- RbCaPO4 (P21/m): DFT-HSE06 calculated band gap 6.76 eV
- alpha-cristobalite SiO2 (P41212), electrons: HSE06 with spin–orbit coupling Seebeck coefficient at 900 K (doping 1e+18 per cm³) -556 μV/K, Seebeck coefficient at 900 K (doping 1e+19 per cm³) -359 μV/K, Seebeck coefficient at 900 K (doping 1e+20 per cm³) -173 μV/K
- RhPdCuSb (F-43m, cubic): DFT-r2SCAN states at the Fermi level per eV per atom of its element (Rh 4d) 0.89, states at the Fermi level per eV per atom of its element (Pd 4d) 0.31, states at the Fermi level per eV per atom of its element (Cu 3d) 0.12, states at the Fermi level per eV per atom of its element (Sb 5s) 0.10, states at the Fermi level per eV per atom of its element (Sb 5p) 0.48
- AuPt2Zn (I-4m2), -1% biaxial strain in the (001) plane: DFT-r2SCAN lattice constant a 3.977 Å, lattice constant c 7.775 Å, density 17.63 g/cm³, mean distance to the nearest neighbour 2.781 Å, shortest distance from Zn to its first shell of neighbours 2.781 Å, longest distance from Zn to its first shell of neighbours 2.812 Å